{"formula": "InMg2O6Ta", "sg": "No. 146", "xc": "r²SCAN+U, scaled to measurement", "Eem(Mn²⁺) from r²SCAN+U [eV]": 1.83}
{"formula": "Ag2Cl4Zn", "sg": "No. 227", "xc": "r²SCAN+U, scaled to measurement", "Eem(Mn²⁺) from r²SCAN+U [eV]": 2.44}
{"formula": "Ca3Zn2Ta2SiO12", "sg": "I41/acd", "xc": "r²SCAN+U, scaled to measurement", "Eem(Mn²⁺) from r²SCAN+U [eV]": 2.00}
{"formula": "Ca5Ge3O11", "sg": "P-1", "xc": "r²SCAN+U, scaled to measurement", "Eem(Mn²⁺) from r²SCAN+U [eV]": 1.95}